According to phonons alone in r2SCAN, at 300 K, Be15LiPd2 [P3m1, trigonal] has a mean free path of electrons at 300 K in r2SCAN, with any correction for spin-orbit coupling of 10.6 nm and a phonon-limited resistivity at 300 K of 27.63 μΩ cm.

At the phonons alone in r2SCAN, at 300 K level, N2ScZr2 [Immm, orthorhombic] shows a mean free path of electrons at 300 K in r2SCAN, with any correction for spin-orbit coupling of 3.8 nm and a phonon-limited resistivity at 300 K in r2SCAN, with any correction for spin-orbit coupling of 39.30 μΩ cm.